crystal  space group  theory  remark  result
orthorhombic Lu5Co6Ni5  Imm2  r2SCAN  -  total magnetic moment per formula unit 7.85 μB
Ti2AuAg  Pmm2  SCAN+rVV10  another spin order may be lower  total magnetic moment per formula unit 2.24 μB
triclinic CrPSe3  P-1  r2SCAN+rVV10  -  magnetic moment 3.0 μB per formula unit
tetragonal Mn2FeGe  P4/mmm  PBEsol+SOC  other calculations of this phase find no net moment  magnetic moment 5.79 μB per formula unit
monoclinic MgAg4  P21/m  r2SCAN+rVV10  -  total magnetic moment per formula unit 0.00 μB
MgBe3O4  P-43m  r2SCAN  -  total spin moment 0.00 μB/formula unit
monoclinic WAl4  Cm  PBE  -  magnetic moment per formula unit 0.00 μB
cubic Ca3BiBr3  Pm-3m  r2SCAN+rVV10  -  magnetic moment 0.00 μB/formula unit
cubic V6InGa  Pm-3  r2SCAN  -  M_tot 0.00 μB per formula unit
tetragonal Y4Ga2N  I4/mmm  PBEsol  -  total magnetic moment 0.00 μB per formula unit
cubic NaInSn6  Fm-3m  r2SCAN  -  magnetic moment 0.00 μB per formula unit
NiTcF6  P-31c  r2SCAN+U  -  magnetic moment 1.00 μB per formula unit
FePd7Be8  Pm-3m  r2SCAN  -  total spin moment 0.00 μB per formula unit
monoclinic FeRuPd6Ni4  C2/m  r2SCAN  another spin order may be lower  net moment 10.76 μB/formula unit
rhombohedral Rb2NpIr3O12  R-3m  r2SCAN  -  magnetic moment per formula unit 0.49 μB
trigonal Ni21Cd5In9Sb7  P3  r2SCAN  -  magnetic moment 0.00 μB/formula unit
orthorhombic AlSiCN  Pmn21  r2SCAN  -  magnetic moment 0.00 μB/formula unit
monoclinic Li6SnGe2O9  C2/m  r2SCAN  -  net moment 0.00 μB/formula unit
orthorhombic ThCrS3  Pnma  HISS  not the ground state  M_tot 4.0 μB per formula unit
triclinic Nd8Cr7IrO24  P-1  r2SCAN+U  4f moments left out  M_tot 3.00 μB per formula unit
orthorhombic W3Ga  Pmma  r2SCAN  -  magnetic moment 0.00 μB/formula unit
Ti5TaC3  C2/m  r2SCAN  -  M_tot 0.23 μB per formula unit
MnFe2Sn  P4/mmm  OFR2  -  M_tot 1.19 μB per formula unit
tetragonal WIr2Co  I4/mmm  WC  another spin order may be lower  M_tot per f.u. 1.42 Bohr magnetons
KEuTa2O6  Fm-3m  r2SCAN  -  total spin moment 7.02 μB/formula unit
CoV  Pm-3m  TPSS  -  net moment 1.92 μB/formula unit
CsCl-type NiSi  -  r2SCAN  -  magnetic moment 0.00 μB/formula unit
rhombohedral Ni4In2RhRuO12  R3  r2SCANh  -  total magnetic moment per formula unit 3.0 μB
B2 YRh  -  vdW-DF-cx  -  magnetic moment per formula unit 0.00 μB
trigonal TlV(SO4)2  P-3  r2SCAN+U  -  magnetic moment 2.00 μB per formula unit
trigonal SrMn2F6  P-31m  r2SCAN+U  the magnetic order is undecided  magnetic moment 10.00 μB/formula unit
triclinic NbC2O4  P-1  r2SCAN+rVV10  -  magnetic moment 0.00 μB/formula unit